Simulation summary

Crystal & Symmetry & Functional & Result \\
\hline
ZnCr$_3$O(PO$_4$)$_3$ & P2$_1$/m, no. 11 & r²SCAN+U & electron effective mass along the a axis 2.0 m₀; b-axis electron effective mass 16 m₀ \\
SrLa$_2$HfO$_6$ & R3, no. 146 & r2SCAN & conduction-band effective mass parallel to the ab plane 0.88 m₀; electron effective mass along the c axis 0.49 m₀ \\